Computed values

Th2Mo2C3 (C2/m); r²SCAN; ρ 10.21 g/cm3; decomposition energy ΔEd (compound minus competing phases) 39 meV/atom; E_coh per atom 6.91 eV atom⁻¹; density of states at the Fermi energy 0.30 per eV per atom
orthorhombic MnTaF₇ (manganese tantalum fluoride) (Imma); r2SCAN+U; maximum local moment m_max 4.12 μB; magnetization 0.00 T; energy change from FM to the most stable non-FM ordering -12 meV per magnetic atom